Calculations on P_S in MoS₂ (space group P6₃/mmc) with a hydrogen-like model (on r2SCAN+rVV10's band mass) (remark: a hydrogen-like estimate) yield a deepest defect transition level, from the nearer of the VBM and CBM of 0.09 eV and a P acceptor binding energy measured from the VBM of 0.09 eV. With r2SCAN, against HSE06's band edges, we obtain for Li_Ga in Ga₂BiP (space group I4̄2d) a deepest defect transition level, from the nearer of the VBM and CBM of 0.12 eV. Calculations on Hᵢ in Cu₂SiTe₃ (space group Cc) with a hydrogen-like model (on r2SCAN+rVV10's band mass) (remark: a hydrogen-like estimate) yield a deepest defect transition level, from the nearer of the VBM and CBM of 0.03 eV and an acceptor energy level EA measured from the top of the valence band of 0.03 eV. With r2SCAN+rVV10, against HSE06's band edges, we obtain for Hᵢ in RbCaAs (space group P4/nmm) a deepest defect transition level, from the nearer of the VBM and CBM of 0.97 eV, a donor level below the CBM of 0.97 eV and a H⁺ interstitial formation energy at the valence band edge of 0.07 eV. Calculations on Coᵢ in cubic perovskite SrTiO₃ with r2SCAN, against HSE06's band edges yield a deepest defect transition level, from the nearer of the VBM and CBM of 1.56 eV.